Be4ZnCdSe6 (beryllium zinc cadmium selenide) (P1, triclinic) was studied in HISS, where its hole effective mass (harmonic mean over directions) equals 0.409 m_e, its Voigt–Reuss–Hill shear modulus equals 42.84 GPa, its modulus of elasticity (Hill average) equals 107.8 GPa, its maximum zone-centre phonon frequency ω_max of the modelled cell equals 533.1 cm^-1, its energy relative to the composition-weighted average of Be2ZnSe3 and Be2CdSe3 in their Cc forms equals 5.203 meV/atom and its Poisson's ratio (Voigt–Reuss–Hill average) equals 0.259.

A (010)-oriented surface of CuMnGaS3 (copper manganese gallium sulfide) (Cm, monoclinic) was studied in r²SCAN+rVV10, where its surface electron affinity at the semilocal level equals 4.05 eV and its surface semilocal IP equals 5.29 eV.

Within DFT-r2SCAN, the 193Ir Mössbauer spectrum of Ir2CuZn8 (Immm) is found to have an Ir isomer shift δ (vs. Ir metal) of 0.03 mm/s.

Within r²SCAN with HSE06 band edges, the point defect Zr_Si in HfSiO4 (I4_1/amd, tetragonal) is found to have a trap level E_t − E_v (0/2−) of 6.49 eV, a trap depth E_c − E_t (0/2−) of 0.76 eV, a trap level E_t − E_v (2−/3−) of 6.93 eV, a trap depth E_c − E_t (2−/3−) of 0.31 eV, a trap level E_t − E_v (3−/4−) of 7.21 eV and a trap depth E_c − E_t (3−/4−) of 0.04 eV.

Within DFT-r2SCAN, Zr3Pt4Si4 (zirconium platinum silicide) (Immm, orthorhombic) is found to have a reflectivity at 450 nm of 47 %, a reflectivity at 550 nm of 46 %, a reflectivity at 633 nm of 48 % and a reflectivity at 650 nm of 48 %.

Within DFT-r2SCAN, BaPd3P2 (barium palladium phosphide) (C2/m, monoclinic) is found to have an unscreened plasma frequency of 2.88 eV, a v_F,rms of 3.75 ×10⁵ m/s, a figure of merit ρ_0λ of 23.9 ×10⁻¹⁶ Ω m², a minimum plasma energy ħω_p of 2.20 eV, a Drude plasma energy (maximum over directions) of 3.65 eV and a resistivity–mean free path product along the best axis of 15.7 ×10⁻¹⁶ Ω m².

PaSiBr (R-3m, rhombohedral) was studied in r²SCAN+rVV10, where its electronic density of states N(E_F) with SO coupling equals 0.88 per eV per atom.

Electrons in CdH10C8O12 (P-1) was studied in r²SCAN + SOC, where its Seebeck coefficient at 900 K and a carrier concentration of 1e+18 cm⁻³ equals -745 μV/K, its Seebeck coefficient at 900 K and a carrier concentration of 1e+19 cm⁻³ equals -547 μV/K, its Seebeck coefficient at 900 K and a carrier concentration of 1e+20 cm⁻³ equals -347 μV/K and its Seebeck coefficient at 900 K and a carrier concentration of 1e+21 cm⁻³ equals -139 μV/K.